Simulation summary

We ran DFT-r2SCAN on Al6LaNi4 in P-6m2 and found that its ΔE_hull is 65 meV/atom, its cohesive energy is 4.60 eV atom⁻¹, its density of states at the Fermi energy is 0.49 per eV per atom, its γ_band is 12.8 mJ/(mol K²) and its ρ is 5.39 g/cm³. When MgSi23 in Pm-3n is calculated with DFT-r2SCAN, the vibrational contribution to the entropy at 50 K is 26 J/(mol K), the vibrational contribution to the entropy at 100 K is 115 J/(mol K), the vibrational contribution to the entropy at 200 K is 322 J/(mol K), the vibrational contribution to the entropy at 298 K is 499 J/(mol K), the vibrational contribution to the entropy at 600 K is 874 J/(mol K) and the vibrational contribution to the entropy at 1000 K is 1169 J/(mol K). When FeNi2 in I41/amd is calculated with DFT-r2SCAN, the ΔE_hull is 15 meV/atom, the cohesive energy is 4.76 eV atom⁻¹, the density of states at the Fermi energy is 0.95 per eV per atom, the γ_band is 6.72 mJ/(mol K²) and the ρ is 8.73 g/cm³. In the lab, FeNi2 (awaruite, Pm-3m) shows a density of 8.1 g/cm³ (natural mineral, specific gravity, minor Co, S and SiO2). When Ag6Ca3In5 in Immm is calculated with DFT-r2SCAN, the ΔE_hull is 19 meV/atom, the cohesive energy is 2.87 eV atom⁻¹, the density of states at the Fermi energy is 0.41 per eV per atom, the γ_band is 13.6 mJ/(mol K²) and the ρ is 6.91 g/cm³. We ran r2SCAN+U on Ag2FeInO4 in P-3m1 and found that its vibrational contribution to the entropy at 50 K is 24.0 J/(mol K), its vibrational contribution to the entropy at 100 K is 65.6 J/(mol K), its vibrational contribution to the entropy at 200 K is 140.8 J/(mol K), its vibrational contribution to the entropy at 298 K is 201.6 J/(mol K), its vibrational contribution to the entropy at 600 K is 326.4 J/(mol K) and its vibrational contribution to the entropy at 1000 K is 424.8 J/(mol K). When Ca5MgPd6 in Immm is calculated with DFT-r2SCAN, the ΔE_hull is 36 meV/atom, the cohesive energy is 3.70 eV atom⁻¹, the density of states at the Fermi energy is 0.36 per eV per atom, the γ_band is 10.1 mJ/(mol K²) and the ρ is 5.82 g/cm³. We ran DFT-r2SCAN on CuNi2Te4 in Fd-3m and found that its ΔE_hull is 7 meV/atom, its cohesive energy is 3.37 eV atom⁻¹, its density of states at the Fermi energy is 0.51 per eV per atom, its γ_band is 8.40 mJ/(mol K²), its ρ is 7.28 g/cm³ and its formation energy with SOC is -0.184 eV atom⁻¹. When Au8Nb in I4/mmm is calculated with DFT-r2SCAN, the ΔE_hull is 73 meV/atom, the cohesive energy is 3.74 eV atom⁻¹, the density of states at the Fermi energy is 0.41 per eV per atom, the γ_band is 8.73 mJ/(mol K²), the ρ is 17.31 g/cm³ and the formation energy with SOC is 0.008 eV atom⁻¹. We ran DFT-r2SCAN on Cu3GeSe4 in I-42m and found that its ΔE_hull is 0.0 meV/atom, its cohesive energy is 3.52 eV atom⁻¹, its density of states at the Fermi energy is 0.52 per eV per atom, its γ_band is 9.84 mJ/(mol K²) and its ρ is 5.70 g/cm³. We ran PBEsol+DMFT on Ge4Ni2Ru5 in P3m1 and found that its Sommerfeld constant is 33.99 mJ/(mol K²). We ran PBEsol+DMFT on antiperovskite AlCTi3 and found that its Sommerfeld constant is 7.700 mJ/(mol K²). When GaIrPdSc in F-43m is calculated with DFT-r2SCAN, the ΔE_hull is 40 meV/atom, the cohesive energy is 5.37 eV atom⁻¹, the density of states at the Fermi energy is 0.51 per eV per atom, the γ_band is 4.84 mJ/(mol K²), the ρ is 11.08 g/cm³ and the formation energy with SOC is -0.834 eV atom⁻¹.